First-principles data

compound	symmetry	functional	result
hexagonal In₂Pd₂AgAu	P6̄m2	PET-OMat-S (machine-learned potential)	unit-cell volume (6 atoms) 110.0 Å³
monoclinic GaAl₃In₂Sc₂N₈	C2/m	GGA-PBEsol	unit-cell volume (32 atoms) 327.2 Å³; volume per atom 10.23 Å³